DFT results

[r²SCAN] Sc8MgZr2 (C2/m): mean Bader charge on scandium atoms = 0.68 e, mean Bader charge on magnesium atoms = -0.92 e, mean Bader charge on zirconium atoms = -2.25 e
[r²SCAN] SrSnS3 (Pnma), (101) surface, ending in S over Sr: outward relaxation of surface S atoms relative to the slab center = 0.00 angstrom
[r²SCAN+rVV10] CuHgSCl (Pbam, No. 55): energy above the hull (EAH) = 6 meV atom⁻¹, E_coh = 2.82 eV per atom, calculated density = 6.28 g/cm³, ΔHf (incl. SOC) = -0.509 eV per atom; vs observed: CuHgSCl (orthorhombic): density 6.16 g/cm³ (298 K, experimental density)
[BLYP] Mn2IrNi3Ga2 (P-4m2) (remark: doubtful: it includes the strain energy of another functional's geometry): heat of formation = -0.23 eV per atom
[r²SCAN+rVV10] C18H14CuN8 (P-1, No. 2): band gap pressure coefficient = -96.3 meV/GPa, theoretical volume deformation potential of the band gap aV = 0.80 eV, theoretical derivative of the smallest direct gap with respect to ln V = 0.67 eV, inverse volume compressibility = 8.3 GPa
[TM] InSb (P3m1, No. 156), Te_{In}, 1-in-18 replacement (remark: doubtful: the moment doesn't fit the electron count, so bands are partly filled on this k-mesh): theoretical HOMO-LUMO energy gap ΔEHL = 0.000 eV
[HISS] AgHfPO5 (C2/c, No. 15): bulk modulus B = 109 GPa
[r²SCAN] PdRuF6 (P-31c, No. 163): me* = 7.50 mₑ
[r²SCAN+rVV10] I-42d CuInTe2(110) on F-43m BP(110): W_sep = 1.01 J/m², minimum atom–atom distance between film and substrate = 2.18 angstrom, potential step due to the interface dipole = -0.745 eV
[HSE06] CrAg3Se4 (P-43m) (remark: doubtful: the cell isn't fully relaxed): net spin moment = 0.24 Bohr magnetons per atom
[r²SCAN] MnPd9Sb2 (P4/mmm, No. 123), 121Sb Mössbauer spectroscopy: isomer shift at Sb nuclei (InSb standard) = 0.44 mm/s, antimony nuclear quadrupole coupling e²Qq = -0.16 mm/s, principal EFG component Vzz at the Sb site = 0.37 ×10²¹ V/m², EFG asymmetry parameter η at the Sb site = 0.00
[PBEsol] ordered Sr0.75Ca0.25RhSn (I4mm, No. 107): N(E) within ~0.4 eV of EF = 0.687 states/eV per atom, Hill-averaged shear modulus GH = 28.74 GPa, Young's modulus E in the Hill approximation = 73.04 GPa, maximum zone-centre vibrational frequency of the computational cell = 199.9 cm-1, energy relative to the composition-weighted average of SrRhSn and CaRhSn in their P4/nmm forms = 2.823 meV atom⁻¹, Poisson's ratio from the Hill-averaged bulk and shear moduli = 0.271